DFT results

We ran r²SCAN+rVV10 on FrSeO2Cl [P2_1/m] and found that its average Bader charge of Fr is 0.92 e, its average Bader charge of Se is 1.85 e, its average Bader charge of Cl is -0.59 e and its average Bader charge of O is -1.09 e.
We ran r²SCAN+rVV10 with HSE06 band edges on Li on Cd's site in Cd3BeTe4 [I-42m] (site 2a at 0 0 0, in the growth that favours it most) and found that its E_form (E_F at midgap) is -0.11 eV.
We ran a dielectric-dependent hybrid + SOC on the junction between β-Al1.25In0.25Ga0.5O3 and β-Ga1.25Al0.75O3, coherently strained to (010)-oriented β-Ga1.25Al0.75O3 (remark: this method failed a lab check: barrier for holes) and found that its barrier height for holes going from β-Al1.25In0.25Ga0.5O3 to β-Ga1.25Al0.75O3 is -0.159 eV.
When PtCoO2 (01-12) [R-3m] deposited on MnAs (10-10) [P6_3/mmc] is calculated with r²SCAN+rVV10, the work of separation is 1.51 J m⁻², the shortest film–substrate distance is 2.13 angstrom and the contact potential difference is 0.10 eV.